Calculated properties

## TiMnRuGe in I-4m2
r2SCAN results
volume: 14.0 Å³ per atom

## Al3Y8AsO19 in P21
r2SCAN results
volume: 13.2 Å³ per atom

## Zr6C5As2 in P-3m1
r2SCAN results
volume: 14.8 Å³ per atom

## CrAgIn8 in P4mm
r2SCAN results
volume: 24.2 Å³ per atom

## Zr2B in R-3m
r2SCAN results
volume: 17.0 Å³ per atom

## In2Pb2STe4 in R3m
rVV10 results
volume: 32.7 Å³ per atom

## NaTlTeCl6 in P-31c
r2SCAN+rVV10 results
volume: 30.6 Å³ per atom

## BiPb3Te4 in Pm-3m
r2SCAN results
volume: 34.7 Å³ per atom

## InNi2PtSc4 in R-3m
PBEsol results
volume: 17.4 Å³ per atom

## NbRh2Zn in I4/mmm
PBEsol results
volume: 14.3 Å³ per atom

## BSi2As in I-42d
HSE06 results
volume: 16.1 Å³ per atom

## Nb3Hf2TiC3 in R3
PBEsol results
volume: 14.2 Å³ per atom